Calculated properties

With DFT (r2SCAN), we obtain for Sc$_{2}$OSe$_{2}$ (P2$_{1}$/c, #14) a net moment of 0.00 μB/formula unit. Calculations on Ni$_{6}$GeBi$_{3}$S$_{4}$ (Cm, #8) with r²SCAN+rVV10 yield a net moment of 0.00 μB/formula unit. With r²SCAN+U, we obtain for CoMnFeOsO6 (R3) a net moment of 0.00 μB/formula unit. With DFT (r2SCAN), we obtain for CaSn$_{2}$O$_{4}$ (Imma, #74) a net moment of 0.00 μB/formula unit. With r²SCAN+rVV10, we obtain for Y$_{2}$MnTe$_{4}$ (Fd$\bar{3}$m, #227) a net moment of 0.00 μB/formula unit. With DFT (PBE), we obtain for hR24-tungsten triboride a net moment of 0.00 μB/formula unit. Calculations on Ba2WVO6 (Fm-3m) with PBE+U yield a net moment of 0.00 μB/formula unit. With hybrid DFT (HSE06), we obtain for Sm2FeGe4 (Amm2) (remark: other calculations of this phase find no net moment) a net moment of 13.54 μB/formula unit. With DFT (r2SCAN), we obtain for Mn$_{2}$WGe (I4/mmm, #139) a net moment of 0.00 μB/formula unit. With DFT (r2SCAN), we obtain for ZrCoGe$_{3}$ (Cmmm, #65) a net moment of 0.00 μB/formula unit. With r²SCANh, we obtain for TlCu$_{3}$Se$_{2}$ (P$\bar{3}$m1, #164) a net moment of 0.00 μB/formula unit. With DFT (r2SCAN), we obtain for Fe$_{13}$Ni$_{3}$ (Amm2, #38) a net moment of 38.33 μB/formula unit. Calculations on NiGa$_{2}$Nb$_{8}$Te$_{8}$ (I222, #23) with r²SCAN+rVV10 yield a net moment of 0.00 μB/formula unit. With r²SCAN+rVV10, we obtain for NaPt$_{2}$AlO$_{6}$ (Cmcm, #63) a net moment of 0.00 μB/formula unit. With r²SCAN+rVV10, we obtain for Hg$_{2}$InBr (Cmcm, #63) a net moment of 0.00 μB/formula unit. Calculations on Ba$_{2}$LaPtO$_{6}$ (Fm$\bar{3}$m, #225) with DFT (r2SCAN) yield a net moment of 1.0 μB/formula unit.